Calculated properties

Within r2SCAN meta-GGA, KTcO(PO4) (C2/c, #15) is found to have a total magnetic moment of 0.00 μB/formula unit. UNpMnB6 (Pbam) was studied in r2SCAN meta-GGA, where its total magnetic moment equals 0.00 μB/formula unit. Within r2SCAN+rVV10, SnTe (P2_13, #198) is found to have a total magnetic moment of 0.00 μB/formula unit. Within r2SCAN meta-GGA, MnCuSn (P4/nmm, #129) is found to have a total magnetic moment of 4.09 μB/formula unit. Within r2SCAN+rVV10, Sr4Fe2Te4I5 (I4/m, #87) is found to have a total magnetic moment of 0.00 μB/formula unit. Within r2SCAN meta-GGA, MnTi4O10 (I4_1/a, #88) is found to have a total magnetic moment of 0.00 μB/formula unit. La2VCo16 (R3m, #160) was studied in DFT (PBE), where its total magnetic moment equals 20.03 μB/formula unit. Ba2ZnN2 (I4/mmm) was studied in HSE06 hybrid DFT, where its total magnetic moment equals 0.00 μB/formula unit. Within r2SCAN+rVV10, CrSe2 (R-3m, #166) (remark: another spin order may be lower) is found to have a total magnetic moment of 2.29 μB/formula unit. Ta2VFe3 (P6_3/mmc, #194) was studied in r2SCAN meta-GGA, where its total magnetic moment equals 0.00 μB/formula unit. Within HSE06 hybrid DFT, CaMnAgGe2 (F222, #22) (remark: another spin order may be lower) is found to have a total magnetic moment of 4.32 μB/formula unit. Within r2SCAN meta-GGA, Sc6Ni5 (Immm, #71) is found to have a total magnetic moment of 0.00 μB/formula unit. NiSnO2 (P63/mmc) was studied in DFT-LDA (remark: not the ground state), where its total magnetic moment equals 1.02 μB/formula unit. Li4CdO3 (R-3m) was studied in r2SCAN meta-GGA, where its total magnetic moment equals 0.00 μB/formula unit. Sc6Pt2S (P21/c) was studied in r2SCAN meta-GGA, where its total magnetic moment equals 0.52 μB/formula unit. Gd3Au3Bi4 (I-43d, #220) was studied in r2SCAN+rVV10, where its total magnetic moment equals 0.00 μB/formula unit.